{"formula": "Cd2KNa2RbTe4", "sg": "C222", "xc": "HSE06", "remark": "doubtful: it includes the strain energy of another functional's geometry", "ΔE_mix vs. I-4m2 RbNaCdTe2 and I-4m2 KNaCdTe2 [meV/atom]": 0.471}